Simulation summary

crystal	space group	functional	remark	result
cubic Cu$_{6}$Al$_{2}$B	Fm-3m, No. 225	GGA-PBEsol	-	cell volume 423.6 Å³; number of formula units Z 4
tetragonal IrCuZnGa	I-4m2, No. 119	r²SCAN	-	cell volume (Z = 2) 106.7 Å³
orthorhombic DyMnSi	Pnma, No. 62	GGA-PBE	-	cell volume (Z = 4) 220.3 Å³
Sc3TlC	Pm-3m	PET-OMat-S (machine-learned potential)	-	cell volume (Z = 1) 94.56 Å³
orthorhombic In$_{6}$PAs$_{4}$Sb	Pmm2, No. 25	PET-OMAD-S (machine-learned potential)	-	cell volume 344.9 Å³; number of atoms in the cell 12
Y3O2	R-3m	MACE-MPA-0 (machine-learned potential)	-	cell volume (hexagonal axes) 268.8 Å³; number of atoms in the cell 15
monoclinic Pb$_{2}$Ge$_{3}$C	Cm, No. 8	HSE	-	cell volume (12 atoms) 285.1 Å³; volume per atom 23.76 Å³
orthorhombic Ag$_{2}$VI$_{3}$O$_{11}$	Pbca, No. 61	r2SCANh	-	cell volume (Z = 8) 1952 Å³; volume per atom 14.35 Å³
cubic SeI$_{2}$	Fd-3m, No. 227	r2SCAN+rVV10	-	cell volume (Z = 8) 2047 Å³
trigonal CaLaAuCu	P3m1, No. 156	optPBE-vdW	-	cell volume 108.9 Å³; number of atoms in the cell 4
Tl2ZnSiTe4	I-42m	r²SCAN	-	cell volume (Z = 2) 501.6 Å³; volume per atom 31.35 Å³
orthorhombic TiAg	Pmma, No. 51	LDA	doubtful	cell volume (Z = 2) 63.16 Å³; volume per atom 15.79 Å³